Simulation summary

PBEsol predicts that RhSn2 (space group Fm-3m) ((001) in-plane biaxial strain of -2%) (remark: without LO-TO splitting) has a maximum zone-center phonon frequency (no LO-TO splitting) of 173 cm⁻¹.
r2SCAN shifted to the HSE06 gap gives PuPoO4 (space group I41/amd) a direct absorption onset at α = 1 μm⁻¹ of 2.78 eV, a computed blueshift of the absorption onset from the bandgap of 0.03 eV, a direct absorption onset at α = 10 μm⁻¹ of 4.20 eV, a 589 nm absorption coefficient due to k-conserving transitions of 0.00 per μm and a η_max of an ideal 0.5 μm thick solar cell (direct transitions only) of 5.8 %.